DFT results

| crystal | symmetry | method | result |
|---|---|---|---|
| monoclinic Tl<sub>6</sub>ClBr<sub>5</sub> | C2/m | SevenNet-l3i5 (machine-learned potential) | volume of the conventional unit cell (Z = 2) 786.6 Å³ |
| HgS | P3221 | PET-OMAD-S (machine-learned potential) | volume of the conventional unit cell (Z = 3) 139.3 Å³; volume per atom 23.22 Å³ |
| rhombohedral VSiO<sub>3</sub> | R-3 | r2SCAN+U | volume of the conventional unit cell (hexagonal axes) 274.5 Å³; number of atoms in the cell 30 |
| PmCuO2 | R-3m | r²SCAN | volume of the conventional unit cell (hexagonal axes, 12 atoms) 201.2 Å³ |
| SiC | Pmma | LDA | volume of the conventional unit cell 83.40 Å³; number of formula units Z 4; volume per atom 10.42 Å³ |
| tetragonal La-Lu-Cu compound LaLu<sub>2</sub>Cu | P4mm | r²SCAN | volume of the conventional unit cell 106.6 Å³; number of formula units Z 1 |
| ZnWSiN4 | Cmcm | r²SCAN | volume of the conventional unit cell 292.6 Å³; number of atoms in the cell 28 |
| hexagonal platinum nickel silicide (PtNi<sub>3</sub>Si<sub>2</sub>) | P-6m2 | PBEsol | volume of the conventional unit cell 70.78 Å³; number of atoms in the cell 6 |
| trigonal chromium cadmium gallium fluoride (CrCdGaF<sub>6</sub>) | P312 | SevenNet-l3i5 (machine-learned potential) | volume of the conventional unit cell 146.1 Å³; number of formula units Z 1 |
| rhombohedral Sc-Ir-Pb compound Sc<sub>2</sub>Ir<sub>3</sub>Pb<sub>2</sub> | R3m | PBEsol | volume of the conventional unit cell (hexagonal axes, Z = 3) 396.6 Å³ |
| rhombohedral scandium niobium phosphide (ScNbP<sub>2</sub>) | R3m | r²SCAN | volume of the conventional unit cell (hexagonal axes, Z = 3) 207.2 Å³; volume per atom 17.27 Å³ |
| tetragonal sodium magnesium zinc arsenide (Na<sub>4</sub>MgZn<sub>3</sub>As<sub>4</sub>) | I-42m | PET-OMAD-S (machine-learned potential) | volume of the conventional unit cell 495.0 Å³; number of atoms in the cell 24 |
| KNaMgCdBi2 | Pmm2 | r²SCAN | volume of the conventional unit cell 189.8 Å³; number of formula units Z 1; volume per atom 31.63 Å³ |
| Ba2Ca2SbBiS | I4mm | r²SCAN | volume of the conventional unit cell (14 atoms) 505.0 Å³ |
| monoclinic calcium tin bromide (CaSn<sub>2</sub>Br<sub>6</sub>) | C2/m | r2SCAN+rVV10 | volume of the conventional unit cell (18 atoms) 556.4 Å³; volume per atom 30.91 Å³ |
| tetragonal Ga<sub>2</sub>SbP | P-4m2 | PBE | volume of the conventional unit cell 101.5 Å³; number of formula units Z 1 |